First-principles data

Within r²SCAN, monoclinic MoHf3Sc2N6 in C2/m is found to have an atomic volume of 11.2 Å^3/atom.

Within r²SCAN, orthorhombic In6Y5Ca in Immm is found to have an Y 4d orbital occupancy per atom of 2.1, an occupied Y 4d band center relative to the Fermi level of -2.02 eV, an In 5s orbital occupancy per atom of 1.2, an occupied In 5s band center relative to the Fermi level of -5.86 eV, an In 5p orbital occupancy per atom of 2.3 and an occupied In 5p band center relative to the Fermi level of -2.17 eV.

F_{O} in triclinic W2Li2O7 in P-1 (atomic position 2i: 0.08, 0.71, 0.87) was studied in r2SCAN with HSE06 band edges (remark: further charges may be stable), where its zero-phonon energy for hole capture at a centre of charge 0 equals 3.74 eV, its lattice reorganization energy λ (h⁺ capture, initial q = 0) equals 0.88 eV, its avg. phonon energy (h⁺ capture at q = 0) equals 85 meV, its lower bound to the Huang-Rhys S factor for hole capture at a centre in charge state 0 equals 10.3, its classical nonradiative hole-trapping barrier (defect charge 0 before capture) equals 2.34 eV and its peak emission energy Eem for hole capture at charge 0 (if radiative) equals 2.86 eV.

Within GGA-PBEsol, tetragonal UAg2O4 in I4/mmm (remark: without LO-TO splitting) is found to have a top zone-centre optical mode of 717 1/cm.